{"formula": "HgMgRb2F6", "sg": "Fm-3m", "xc": "r²SCAN", "ΔH_f [eV/atom]": -2.86}
{"formula": "barium orthogermanate", "sg": "Pnma", "xc": "r²SCAN", "α_e": 3.14, "electron-polaron binding energy E_b [meV]": 142, "electron polaron effective mass [m_0]": 1.0, "Fröhlich electron-phonon coupling parameter for holes": 5.98, "mean polar LO phonon energy [meV]": 43}
{"formula": "Y5P4Se", "sg": "C2/m", "xc": "r²SCAN", "unscreened Drude plasma energy [eV]": 3.61, "smallest eigenvalue of the unscreened plasma frequency tensor [eV]": 3.48, "ħω of the lowest plasmon [eV]": 1.14, "transparency window width above the plasmon energy [eV]": 0.52, "opaque-surface solar absorptance α_sol [%]": 64, "T_lum (film thickness 10 nm) [%]": 47}
{"formula": "PaCuGe", "sg": "P-6m2", "xc": "r²SCAN", "average imaginary part of the interband relative permittivity (800–2500 nm)": 30}